First-principles data

Ba5(AsO4)3S in P21/m; r²SCAN; energy above hull (E_hull) 64 meV atom⁻¹; atomization energy per atom 5.07 eV per atom; calculated density 4.99 g/cc
gamma-Ca2SiO4; r²SCAN; energy above hull (E_hull) 0.0 meV atom⁻¹; atomization energy per atom 6.21 eV per atom; calculated density 2.98 g/cc [measured: density 2.97 g/cm³ (γ (olivine structure), 293 K)]
KZnSb in P-6m2; r2SCAN+rVV10; energy above hull (E_hull) 13 meV atom⁻¹; atomization energy per atom 2.29 eV per atom; calculated density 4.07 g/cc; heat of formation with spin-orbit effects included -0.486 eV per atom
monoclinic K2 Pa1 S3 in #12; r2SCAN+rVV10; energy above hull (E_hull) 0.0 meV atom⁻¹; atomization energy per atom 4.79 eV per atom; calculated density 4.03 g/cc; heat of formation with spin-orbit effects included -1.802 eV per atom
RbKPuO4 in Cmcm; r2SCAN+U; energy above hull (E_hull) 0.0 meV atom⁻¹; calculated density 5.68 g/cc
monoclinic ordered In0.125Al0.875N in #8; r²SCAN; energy above hull (E_hull) 46 meV atom⁻¹; atomization energy per atom 5.51 eV per atom; calculated density 3.92 g/cc
monoclinic Na2 Np1 Rh1 Se4 in #10; r²SCAN; energy above hull (E_hull) 98 meV atom⁻¹; atomization energy per atom 3.98 eV per atom; calculated density 6.27 g/cc; heat of formation with spin-orbit effects included -1.194 eV per atom
BaAcO2Br in I4mm; r2SCAN+rVV10; energy above hull (E_hull) 35 meV atom⁻¹; atomization energy per atom 5.82 eV per atom; calculated density 6.41 g/cc; heat of formation with spin-orbit effects included -3.166 eV per atom